{"formula": "zinc-blende AlAs", "sg": "F-43m", "xc": "DFT-r2SCAN", "unit-cell volume (Z = 4) [Å³]": 183.6}
{"formula": "DyRh3PtPb", "sg": "No. 160", "xc": "DFT-r2SCAN", "unit-cell volume (hexagonal axes) [Å³]": 318.1, "number of atoms in the cell": 18}
{"formula": "AlGa11", "sg": "No. 8", "xc": "DFT-HSE06", "unit-cell volume [Å³]": 534.9, "number of formula units Z": 2}
{"formula": "berthierite (FeSb2S4)", "xc": "r2SCAN+rVV10", "unit-cell volume (Z = 4) [Å³]": 605.1, "volume per atom [Å³]": 21.61}
{"formula": "Nb2CN", "sg": "P-6m2", "xc": "DFT-r2SCAN", "unit-cell volume (8 atoms) [Å³]": 87.42}
{"formula": "PTaO4", "sg": "No. 65", "xc": "DFT-PBE", "unit-cell volume (Z = 2) [Å³]": 118.1}
{"formula": "SrIrFeB2", "sg": "I-4m2", "xc": "HISS", "remark": "doubtful", "unit-cell volume (10 atoms) [Å³]": 167.3}
{"formula": "La2SiP", "sg": "C2/m", "xc": "DFT-r2SCAN", "unit-cell volume (Z = 4) [Å³]": 467.7, "volume per atom [Å³]": 29.23}
{"formula": "TiMn2Ga", "sg": "No. 225", "xc": "DFT (LDA)", "unit-cell volume [Å³]": 195.2, "number of formula units Z": 4}
{"formula": "BaSrScNbO6", "sg": "No. 8", "xc": "DFT-r2SCAN", "unit-cell volume (Z = 2) [Å³]": 271.6}
{"formula": "Tl3SbSe3", "sg": "R3m", "xc": "optB86b-vdW", "unit-cell volume (hexagonal axes) [Å³]": 657.5, "number of formula units Z": 3}
{"formula": "Li2ZnGeTe4", "sg": "No. 82", "xc": "r2SCAN+rVV10", "unit-cell volume [Å³]": 469.8, "number of atoms in the cell": 16}
{"formula": "V6CN2", "sg": "No. 149", "xc": "DFT-r2SCAN", "unit-cell volume [Å³]": 94.14, "number of formula units Z": 1, "volume per atom [Å³]": 10.46}
{"formula": "Ca3LaGe2", "sg": "No. 26", "xc": "DFT-r2SCAN", "unit-cell volume (12 atoms) [Å³]": 341.7, "volume per atom [Å³]": 28.48}
{"formula": "PbFe2V2O8F2", "sg": "No. 12", "xc": "r2SCAN+U", "unit-cell volume [Å³]": 400.2, "number of formula units Z": 2}
{"formula": "NaTi(CN2)2", "sg": "No. 166", "xc": "DFT-r2SCAN", "unit-cell volume (hexagonal axes, Z = 3) [Å³]": 278.2, "volume per atom [Å³]": 11.59}
{"formula": "La3SbI3", "sg": "I4132", "xc": "DFT-r2SCAN", "unit-cell volume (Z = 8) [Å³]": 2178}
{"formula": "WO2F2", "sg": "P-1", "xc": "r2SCAN+rVV10", "unit-cell volume [Å³]": 405.0, "number of atoms in the cell": 30}
{"formula": "Ge2SbGaTe5", "sg": "P3m1", "xc": "rev-vdW-DF2", "unit-cell volume (Z = 1) [Å³]": 254.5}
{"formula": "CaMg2Sb2", "sg": "P-3m1", "xc": "DFT-r2SCAN", "unit-cell volume [Å³]": 142.3, "number of formula units Z": 1}
{"formula": "PtInSn", "sg": "I-4m2", "xc": "PET-OMat-S (machine-learned potential)", "unit-cell volume (Z = 2) [Å³]": 136.8}
{"formula": "InZnAs2", "sg": "No. 10", "xc": "BEEF-vdW", "unit-cell volume [Å³]": 94.00, "number of atoms in the cell": 4}
{"formula": "Na3SF", "sg": "No. 221", "xc": "DFT-HSE06", "unit-cell volume (5 atoms) [Å³]": 85.64}
{"formula": "CaBeC", "sg": "No. 129", "xc": "DFT-r2SCAN", "unit-cell volume [Å³]": 86.76, "number of formula units Z": 2}